Calculated properties

## PtSn (P63/mmc), on the lattice of TiSn
r2SCAN results
lowest optical phonon at the zone centre (negative if imaginary): 32.47 cm⁻¹

## rhombohedral TlTaF₆ (R3̄m)
PBEsol results
calculated band gap: 5.27 eV

## rhombohedral Sb₂Se₂S (R3̄m), scheme: MBD-FI, parts: layers
HSE06+MBD-FI (on r2SCAN+rVV10's structures) results
exfoliation energy in HSE06+MBD-FI: 13.4 meV/Å²

## SrRhGa4Ge2 (P4/mmm)
r2SCAN results
formation energy: -0.46 eV/atom

## Li2Mg2AlGaO6 (C2)
MACE-MPA-0 (machine-learned potential) results
lowest optical phonon at the zone centre (negative if imaginary): 179.2 cm⁻¹

## tetragonal BaCuSeF (P4/nmm), v_Se defect
r2SCAN with HSE06 band edges results
zero phonon line (electron capture at charge +2): 1.51 eV
relaxation energy (electron capture at charge +2): 0.51 eV
mean phonon energy (electron capture at charge +2): 15 meV
lower bound on the Huang Rhys factor (electron capture at charge +2): 33.1
classical barrier to nonradiative capture (electron capture at charge +2): 0.50 eV
emission peak if radiative (electron capture at charge +2): 1.00 eV

## orthorhombic NdIrGe (Pnma)
r2SCAN results
states at the Fermi level per eV per atom of its element (Nd 5d): 0.50
states at the Fermi level per eV per atom of its element (Ir 5d): 0.51
states at the Fermi level per eV per atom of its element (Ge 4s): 0.035
states at the Fermi level per eV per atom of its element (Ge 4p): 0.47

## Ta3V3Sb2 (R32)
r2SCAN results
quadrupole coupling size (V): 4.66 MHz
highest NQR line (V): 0.999 MHz
field gradient Vzz (Sb): 0.64 ×10²¹ V/m²
field gradient's asymmetry (Sb): 0.00
quadrupole coupling size (Sb): 8.43 MHz
highest NQR line (Sb): 2.53 MHz

## chalcopyrite CuBSe₂, at 12 GPa
HSE06 results
lattice constant a: 5.155 Å
lattice constant c: 9.228 Å
density: 6.291 g/cm³
mean distance to the nearest neighbour: 2.091 Å
shortest distance from B to its first shell of neighbours: 2.016 Å
longest distance from B to its first shell of neighbours: 2.016 Å

## hexagonal RuIr (P6̄m2), (112̄0) surface, 6.8 Å film
GAM results
density of states within about 0.2 eV of the Fermi level: 1.564 states/eV per atom

## MnSn2 (I4/mcm), (101) surface, ending in Sn over Mn
r2SCAN results
work function: 4.16 eV

## Cd3STe2 (P3m1), (11-20) surface, 8.9 Å film
PBEsol results
surface energy: 0.24 J/m2